Simulation summary

cubic chromium (Cr) in Pm-3n, cubic (at 300 K) was studied in r2SCAN, where its percentage ratio of third-order to harmonic forces under classical thermal sampling equals 9, its four-phonon percentage of the total scattering rate of heat-carrying phonons equals 8 and its 100 × κC/(κP + κC) equals 1. Within r2SCAN, monoclinic O8Pb2TeU in P21/c, monoclinic (at 300 K) is found to have a percentage ratio of third-order to harmonic forces under classical thermal sampling of 15, a four-phonon percentage of the total scattering rate of heat-carrying phonons of 9 and a 100 × κC/(κP + κC) of 13. Al7C3N3 in P63mc (at 600 K) was studied in r2SCAN, where its percentage ratio of third-order to harmonic forces under classical thermal sampling equals 19, its four-phonon percentage of the total scattering rate of heat-carrying phonons equals 7 and its 100 × κC/(κP + κC) equals 5. Within r2SCAN+rVV10, Y2Te3 in Fddd (at 300 K) is found to have a percentage ratio of third-order to harmonic forces under classical thermal sampling of 19, a four-phonon percentage of the total scattering rate of heat-carrying phonons of 5 and a 100 × κC/(κP + κC) of 6.